Calculated properties

Crystal; Space group; System; Theory; Remark; Result
Cr₂TiO₅; Cmcm; -; r2SCAN+U; without LO-TO splitting; ω_max(Γ) 801 cm⁻¹
CoCuSn₄; P4/mmm; -; DFT-HSE06; -; DOS within ~0.2 eV of E_F 0.294 states/eV per atom
La2CoN; Immm; -; r2SCAN+SOC; -; orbital moment of Co with magnetisation in the [0 1 0.01] direction 0.058 Bohr magnetons
Zr₃CuPtNiAl₃; P6̄; -; DFT-PBEsol; -; "G_VRH 67.86 GPa; E_VRH 176.7 GPa; elastic constant C11 230.5 GPa; elastic constant C12 86.24 GPa; elastic constant C13 128.4 GPa; elastic constant C33 189.1 GPa"
non-crystalline La₁₈.₁₈Hf₁₈.₁₈O₆₃.₆₄; -; C-on-O substitution (CO), site average; DFT-HSE06; "this method missed its lab check; a learned potential made the glass"; "vertical trap level above the valence band edge for q = -2 → -1 2.42 eV; vertical trap depth below the conduction band edge for q = -2 → -1 2.91 eV"
MgGePAs; I212121; -; GLLB-SC; -; calculated min. direct gap 2.366 eV
cubic hafnium nitride (100)/orthorhombic barium disilicate (100) stack; -; -; r2SCAN+rVV10; this method failed a lab check: work of separation; separation work 0.40 J/m²
Ta3Nb5As3P5; P1; S substituting for P (next to 6 Nb), 1 in 10; DFT-r2SCAN; -; DOS within ~0.4 eV of E_F 0.266 states/eV per atom
PtC₁₀N₂H₁₀Cl₂; P1̄; -; r2SCAN+rVV10; -; "E_hull 236 meV/atom; cohesive energy per atom 4.88 eV atom⁻¹; density 2.57 g/cm3; formation enthalpy with spin-orbit coupling -0.127 eV atom⁻¹"
RbPa₂Br₈; P1̄; -; DFT-HSE06; -; calculated smallest direct band-gap energy E_g,dir 0.81 eV
BaSi4O9; P-6c2; -; DFT-HSE06; -; "calculated width of the largest electronic gap close to E_F 6.187 eV; calculated gap between the highest occupied and lowest unoccupied levels 6.187 eV"
BaMo₆Te₆; P6̄; -; r2SCAN+rVV10; -; "average Bader volume of Ba 27.1 Å3; average Bader volume of Mo 15.3 Å3; average Bader volume of Te 38.4 Å3"
Tl3WBr2Cl6; P-1; -; r2SCAN+U+rVV10; -; "N_V (300 K) 2.6e+19 cm^-3; energy offset ΔE to the next same-spin valence band 0.13 eV; energy distance to the opposite-spin VBM 0.01 eV"
B-type scandium(III) oxide; -; Sc self-interstitial (Scᵢ); r2SCAN with HSE06 band edges; -; PL band width W(300 K) for hole capture by the +2 state 0.60 eV
LiGdSe₂; R3̄m; -; r2SCAN shifted to the HSE06 gap; -; "calculated offset of the absorption onset above the band gap 0.66 eV; optical absorption edge at 10 μm⁻¹ (direct transitions only) 3.33 eV; absorption coefficient at 589 nm from direct transitions 0.00 per μm; ideal solar conversion efficiency of a 0.5 micron thick PV cell without phonon-assisted absorption 4.5 %"
Sr₂Mg₂SiGe; Pmc2₁; -; DFT-HSE06; -; calculated VBM–CBM gap 0.36 eV